Computed values

* S5SeSr6 in C2/m, no. 12: PET-OMat-S (machine-learned potential) unit cell volume (24 atoms) 682.2 Å³
* Ag4Au4S3Se in Cm, no. 8: PET-OMat-S+D3(BJ) (machine-learned potential) cell volume 533.1 Å³, number of formula units Z 2, volume per atom 22.21 Å³
* BeNiSi in F-43m, no. 216: DFT-r2SCAN cell volume V (12 atoms) 141.2 Å³, volume per atom 11.77 Å³
* MnSe5Ta in P21/m, no. 11: rVV10 (remark: not the ground state) unit cell volume 315.0 Å³, number of atoms in the cell 14